Crystal  Space group  Functional  Result
In$_2$MgS$_2$  P$\bar{3}$m1  r2SCAN+rVV10  unit cell volume (Z = 1) 111.3 Å³
LaAg4In  Cmmm  r²SCAN  cell volume 263.2 Å³; number of atoms in the cell 12; volume per atom 21.94 Å³
t-hafnium oxide  -  PET-OMat-S (machine-learned potential)  volume of the conventional unit cell 67.48 Å³; number of atoms in the cell 6; volume per atom 11.25 Å³
Pd$_2$CaGe$_2$  I4/mmm  r²SCAN  unit-cell volume 187.6 Å³; number of formula units Z 2
VO  P63mc  HSE  volume of the unit cell (4 atoms) 39.25 Å³
SbAs$_3$Te$_6$  Cm  r2SCANh  volume of the conventional unit cell (20 atoms) 641.0 Å³
CaRu$_2$BPb$_2$  P4/mmm  r²SCAN  unit cell volume 118.0 Å³; number of formula units Z 1
LaAlPAs  R3m  r²SCAN  unit-cell volume (hexagonal axes, 24 atoms) 697.0 Å³
VRuIrGa  F-43m  rSCAN  volume of the conventional unit cell (16 atoms) 217.8 Å³
SnCdPt  R$\bar{3}$m  r²SCAN  cell volume (hexagonal axes) 392.2 Å³; number of atoms in the cell 18; volume per atom 21.79 Å³
BaPdCdGa2  P4/nmm  MACE-MPA-0 (machine-learned potential)  volume of the unit cell 241.0 Å³; number of atoms in the cell 10
cubic strontium stannate  Pm$\bar{3}$m  LAK  volume of the unit cell (5 atoms) 68.31 Å³
GaPdU  P$\bar{6}$2m  SevenNet-0 (machine-learned potential)  cell volume V (Z = 3) 175.5 Å³
Ruddlesden-Popper Sr2HfO4  I4/mmm  GGA-PBE  volume of the conventional unit cell (14 atoms) 216.9 Å³; volume per atom 15.50 Å³
AuPt$_2$  Fmmm  OFR2  unit cell volume (12 atoms) 189.3 Å³
In$_2$AgLiTe$_4$  I$\bar{4}$  GGA-PBEsol  unit cell volume 522.4 Å³; number of formula units Z 2
Sn$_6$CoLa  P4/mmm  GGA-PBEsol  unit cell volume 204.8 Å³; number of atoms in the cell 8
CdAg$_2$GeTe$_4$  I$\bar{4}$  r2SCAN+rVV10  volume of the unit cell 506.7 Å³; number of atoms in the cell 16
KAsH  P1  PET-MAD-S 1.6 (machine-learned potential)  unit cell volume (Z = 2) 165.5 Å³
Al3GaSb2As2  Fmm2  GGA-PBEsol  unit-cell volume 850.0 Å³; number of formula units Z 4
Ga$_2$InN$_3$  I$\bar{4}$m2  PET-OMat-S (machine-learned potential)  unit cell volume 157.2 Å³; number of formula units Z 2
MnMo$_2$Hf  Cm  r²SCAN  cell volume (Z = 10) 659.6 Å³; volume per atom 16.49 Å³
Cu4MoW3O14  P1  GGA-PBEsol  volume of the unit cell 265.2 Å³; number of formula units Z 1; volume per atom 12.05 Å³
CuAgLaCa  F$\bar{4}$3m  r2SCAN-L  unit cell volume (Z = 4) 399.3 Å³; volume per atom 24.96 Å³
NiCuGaAl  F-43m  N12  conventional cell volume 195.4 Å³; number of formula units Z 4; volume per atom 12.21 Å³
VLi$_3$S$_4$  I$\bar{4}$2m  GGA-PBE  unit-cell volume (Z = 2) 334.1 Å³
CoSc$_2$  I4/mcm  r²SCAN  unit cell volume (12 atoms) 224.9 Å³
Ga$_2$TeSe$_2$  Cc  r2SCAN+rVV10  volume of the conventional unit cell 540.0 Å³; number of atoms in the cell 20
Na$_3$KN$_4$Cl$_2$  Cm  GGA-PBEsol  cell volume 365.2 Å³; number of formula units Z 2
MgIn2S4  P-42m  PET-MAD-S 1.6 (machine-learned potential)  cell volume V 177.5 Å³; number of formula units Z 1; volume per atom 25.36 Å³
NiCoScH$_6$  P$\bar{6}$m2  r²SCAN  unit-cell volume (9 atoms) 61.29 Å³
AlGaInP$_3$  Cm  PET-MAD-S 1.6 (machine-learned potential)  unit cell volume 264.1 Å³; number of atoms in the cell 12; volume per atom 22.01 Å³